HfCd$_{6}$O$_{8}$ in Fm$\bar{3}$m, #225
functional: DFT (PBEsol)
conventional cell volume: 818.7 Å³
number of atoms in the cell: 60

Sr4SnAs in Cmcm
functional: r2SCAN+SOC
conventional cell volume (Z = 4): 860.7 Å³
volume per atom: 35.86 Å³

ZrGeSi$_{2}$N$_{4}$O$_{2}$ in P1, #1
functional: MACE-MPA-0 (machine-learned potential)
cell volume: 143.4 Å³
number of formula units Z: 1

Ti$_{5}$Sb$_{3}$ in P6$_{3}$/mcm, #193
functional: r2SCAN+rVV10
cell volume V (Z = 2): 300.6 Å³

B20-type MnGe
functional: DFT (PBEsol)
unit cell volume: 102.7 Å³
number of atoms in the cell: 8

Th2PtAu3 in P-6m2
functional: r2SCAN meta-GGA
volume of the unit cell (6 atoms): 135.1 Å³
volume per atom: 22.52 Å³

Cd$_{2}$Cu$_{2}$Ba$_{2}$Te$_{5}$ in P1, #1
functional: PET-OMAD-S (machine-learned potential)
unit cell volume: 670.8 Å³
number of formula units Z: 2
volume per atom: 30.49 Å³

Ga$_{5}$RhIrBa in C2/m, #12
functional: MACE-MPA-0 (machine-learned potential)
cell volume (32 atoms): 657.6 Å³

InSbS2 in R-3m
functional: PET-OMAD-S (machine-learned potential)
volume of the conventional unit cell (hexagonal axes, Z = 3): 283.7 Å³
volume per atom: 23.64 Å³

La$_{2}$S$_{3}$ in P$\bar{3}$m1, #164
functional: r2SCAN+D3(BJ)
unit cell volume (Z = 1): 132.2 Å³
volume per atom: 26.44 Å³

C8H10O3 in P-1
functional: r2SCAN+rVV10
cell volume V (42 atoms): 362.9 Å³

Au$_{3}$Zr$_{2}$Mg in P4/mmm, #123
functional: r2SCAN meta-GGA
conventional cell volume: 113.3 Å³
number of atoms in the cell: 6

In2SnGeBi2 in Pm
functional: DFT (PBEsol)
cell volume: 158.3 Å³
number of atoms in the cell: 6

NiMnCl$_{4}$ in Cmmm, #65
functional: PET-OMat-S (machine-learned potential)
cell volume: 253.1 Å³
number of atoms in the cell: 12

MoWNbTe$_{6}$ in P3m1, #156
functional: rev-vdW-DF2
unit-cell volume (Z = 1): 241.5 Å³

Li$_{3}$PSe$_{4}$ in P$\bar{4}$3m, #215
functional: r2SCAN meta-GGA
unit cell volume (8 atoms): 243.9 Å³